Simulation summary

Task: estimate the r²SCAN result for Cr3Ni [No. 223].
Answer: volume of the conventional unit cell 97.44 Å³, number of atoms in the cell 8 and volume per atom 12.18 Å³

Task: estimate the r²SCAN result for Y2Au3Zn6 [P-62m].
Answer: volume of the conventional unit cell (11 atoms) 205.9 Å³ and volume per atom 18.72 Å³

Q: What does r2SCAN+rVV10 give for perovskite InCrO3?
A: The volume of the conventional unit cell (20 atoms) is 207.8 Å³ and the volume per atom is 10.39 Å³.

Q: What does SevenNet-l3i5 (machine-learned potential) give for AcLaTl2TeSe3 [No. 6]?
A: The volume of the conventional unit cell (Z = 1) is 286.7 Å³.

Task: estimate the r²SCAN result for ScGaAlN3 [No. 9].
Answer: volume of the conventional unit cell (Z = 4) 285.6 Å³ and volume per atom 11.90 Å³

Q: What does r²SCAN give for LaN2 [No. 225]?
A: The volume of the conventional unit cell is 198.8 Å³ and the number of formula units Z is 4.

Q: What does GGA-PBEsol give for alpha-Zr?
A: The volume of the conventional unit cell (2 atoms) is 44.75 Å³.

Task: estimate the PET-OMAD-S (machine-learned potential) result for CsTlNb2O7 [P4/mmm].
Answer: volume of the conventional unit cell (11 atoms) 169.9 Å³